Computed values

| compound | symmetry | functional | result |
|---|---|---|---|
| orthorhombic Y₄BSe₃ | No. 65 | DFT (r2SCAN) | Y–B nearest-neighbor distance 2.60 angstrom; Y–Se nearest-neighbor distance 2.86 angstrom |
| trigonal PuCePBr₂ | No. 156 | r2SCAN+rVV10 | Pu–P nearest-neighbor distance 2.85 angstrom; Ce–P nearest-neighbor distance 2.89 angstrom; Pu–Br nearest-neighbor distance 3.00 angstrom; Ce–Br nearest-neighbor distance 3.02 angstrom |
| monoclinic CuAgSb₂Se₄ | No. 5 | r2SCAN+rVV10 | Cu–Se nearest-neighbor distance 2.43 angstrom; Ag–Se nearest-neighbor distance 2.62 angstrom; Sb–Se nearest-neighbor distance 2.64 angstrom |
| monoclinic CoZr₄Ge₃ | No. 6 | DFT (r2SCAN) | Co–Ge nearest-neighbor distance 2.49 angstrom; minimum Ge–Ge interatomic distance 2.62 angstrom; Zr–Co nearest-neighbor distance 2.70 angstrom; Zr–Ge nearest-neighbor distance 2.73 angstrom |